Calculated properties

Q: What does DFT (r2SCAN) give for titanium iridium nitride (Ti3IrN) [Cmcm, No. 63]?
A: The smallest principal plasma frequency is 2.02 eV, the largest principal plasma frequency is 3.14 eV, the plasma energy along the a direction is 2.81 eV, the unscreened plasma frequency along b is 2.02 eV, the ωp,c is 3.14 eV and the root mean square Fermi velocity is 3.29 10⁵ m/s.

Task: estimate the DFT (PBEsol) result for osmium disilicide [C2/m, No. 12].
Answer: smallest principal plasma frequency 1.08 eV, largest principal plasma frequency 2.13 eV, plasma energy along the a direction 1.39 eV, unscreened plasma frequency along b 1.32 eV, ωp,c 2.13 eV and root mean square Fermi velocity 3.15 10⁵ m/s